With r2SCAN, we obtain for orthorhombic La3Ni4P4 [Immm, orthorhombic] a bare Drude plasma energy of 2.40 eV, a lowest bare plasma energy over all polarisations of 1.28 eV, an energy of the lowest plasmon mode of 15.81 eV, an αs (opaque sample) of 52 %, a luminous transmittance T_lum for a 10 nm thin film of 33 % and a width of the energy range where the principal components of Re ε differ in sign of 0.02 eV.

With r2SCAN, we obtain for Ca2NiZn4Ga3 [P-4m2] a bare Drude plasma energy of 5.15 eV, a lowest bare plasma energy over all polarisations of 3.86 eV, an energy of the lowest plasmon mode of 12.89 eV, a −ε1/ε2 at 633 nm of 0.45, an αs (opaque sample) of 33 % and a luminous transmittance T_lum for a 10 nm thin film of 27 %.

With r2SCAN, we obtain for LaRh2Al10 [Cmcm] a bare Drude plasma energy of 2.75 eV, a lowest bare plasma energy over all polarisations of 2.50 eV, an energy of the lowest plasmon mode of 16.03 eV, a −ε1/ε2 at 633 nm of 0.01, an αs (opaque sample) of 38 % and a luminous transmittance T_lum for a 10 nm thin film of 15 %.

Calculations on rhombohedral Y8Si3AsTe4 [R-3m, rhombohedral] with r²SCAN+rVV10 yield a bare Drude plasma energy of 2.72 eV, a lowest bare plasma energy over all polarisations of 2.48 eV, an energy of the lowest plasmon mode of 0.70 eV, a transparency window width above the plasmon energy of 0.01 eV, an αs (opaque sample) of 63 % and a luminous transmittance T_lum for a 10 nm thin film of 41 %.

Calculations on trigonal LaMg5P4 [P-3m1, trigonal] with r2SCAN yield a bare Drude plasma energy of 2.59 eV, a lowest bare plasma energy over all polarisations of 0.26 eV, an energy of the lowest plasmon mode of 1.06 eV, an interband threshold energy Eib of 1.33 eV, a transparency window width above the plasmon energy of 0.27 eV and an αs (opaque sample) of 70 %.

Calculations on Ba2Au4Zn3Ge [P-4m2] with r2SCAN yield a bare Drude plasma energy of 3.71 eV, a lowest bare plasma energy over all polarisations of 2.45 eV, an energy of the lowest plasmon mode of 10.38 eV, a −ε1/ε2 at 633 nm of 0.73, an αs (opaque sample) of 33 % and a luminous transmittance T_lum for a 10 nm thin film of 25 %.

With r2SCAN, we obtain for Y6IrZn5 [Cmmm] a bare Drude plasma energy of 3.20 eV, a lowest bare plasma energy over all polarisations of 2.86 eV, an energy of the lowest plasmon mode of 12.79 eV, an αs (opaque sample) of 46 %, a luminous transmittance T_lum for a 10 nm thin film of 29 % and a width of the energy range where the principal components of Re ε differ in sign of 0.00 eV.

Calculations on hexagonal SrCuGa [P-62m, hexagonal] with r2SCAN yield a bare Drude plasma energy of 4.34 eV, a lowest bare plasma energy over all polarisations of 4.18 eV, an energy of the lowest plasmon mode of 12.03 eV, a −ε1/ε2 at 633 nm of 0.40, an αs (opaque sample) of 39 % and a luminous transmittance T_lum for a 10 nm thin film of 32 %.

With r2SCAN, we obtain for orthorhombic TaNbCu2Al2 [Amm2, orthorhombic] a bare Drude plasma energy of 2.33 eV, a lowest bare plasma energy over all polarisations of 1.95 eV, an energy of the lowest plasmon mode of 18.23 eV, a −ε1/ε2 at 633 nm of 0.15, an αs (opaque sample) of 40 % and a luminous transmittance T_lum for a 10 nm thin film of 23 %.

Calculations on trigonal HfPd3Zn2 [P-3m1, trigonal] with r2SCAN yield a bare Drude plasma energy of 4.61 eV, a lowest bare plasma energy over all polarisations of 3.76 eV, an energy of the lowest plasmon mode of 12.93 eV, a −ε1/ε2 at 633 nm of 0.51, an αs (opaque sample) of 38 % and a luminous transmittance T_lum for a 10 nm thin film of 44 %.

Calculations on hexagonal MgCuSn [P6_3mc, hexagonal] with r2SCAN yield a bare Drude plasma energy of 6.62 eV, a lowest bare plasma energy over all polarisations of 6.52 eV, an energy of the lowest plasmon mode of 13.66 eV, an αs (opaque sample) of 36 %, a luminous transmittance T_lum for a 10 nm thin film of 25 % and a width of the energy range where the principal components of Re ε differ in sign of 0.00 eV.

Calculations on monoclinic Ca2In3Ga2 [C2/m, monoclinic] with r2SCAN yield a bare Drude plasma energy of 5.12 eV, a lowest bare plasma energy over all polarisations of 3.94 eV, an energy of the lowest plasmon mode of 11.93 eV, a −ε1/ε2 at 633 nm of 0.53, an αs (opaque sample) of 32 % and a luminous transmittance T_lum for a 10 nm thin film of 19 %.